DyCrO4 [I41/amd], (101) surface, ending in O over CrO and O by DFT-r2SCAN (remark: 4f moments left out) => m_loc of the uppermost Cr sites 0.03 Bohr magnetons
tetragonal SrCu2(BO3)2 (SCBO) [I-42m, No. 121], (001) surface, terminated by a half-occupied layer of Sr, with CuO beneath by DFT-r2SCAN => m_loc of the uppermost Cu sites 0.64 Bohr magnetons
tetragonal Mn3Co4Al(101) surface [I4/mmm, No. 139], terminated by a half-occupied layer of Al, with Co beneath by DFT-r2SCAN => m_loc of the uppermost Mn sites 3.55 Bohr magnetons
tetragonal Ni3Pt(102) surface [P4/mmm, No. 123], Ni3Pt-terminated, with Ni3Pt beneath by DFT-r2SCAN => m_loc of the uppermost Ni sites 0.94 Bohr magnetons